First-principles data

Task: estimate the DFT-PBEsol result for tetragonal Al2SSi [I-42d, no. 122].
Answer: formation energy from the elements -0.34 eV atom⁻¹

Task: estimate the r²SCAN+rVV10 result for hexagonal AgBSe3Zn [P63/m, no. 176].
Answer: formation energy from the elements -0.17 eV atom⁻¹

Task: estimate the DFT-r2SCAN result for rhombohedral B6Ba2Ni9 [R-3c, no. 167].
Answer: formation energy from the elements -0.32 eV atom⁻¹

Task: estimate the DFT-r2SCAN result for cubic AlOsTiV [F-43m, no. 216].
Answer: formation energy from the elements -0.54 eV atom⁻¹

Task: estimate the DFT-r2SCAN result for hexagonal Au3Ca2Zn6 [P-62m, no. 189].
Answer: formation energy from the elements -0.43 eV atom⁻¹

Q: What does DFT-PBEsol give for tetragonal Cl2Fr2K2O [I4/mmm, no. 139]?
A: The formation energy from the elements is -1.58 eV atom⁻¹.

Q: What does DFT-r2SCAN give for Sr3TiNb4O15 [Pc]?
A: The formation energy from the elements is -3.16 eV atom⁻¹.

Q: What does r²SCAN+D3(BJ) give for CaNa2S2 [P-3m1]?
A: The formation energy from the elements is -1.78 eV atom⁻¹.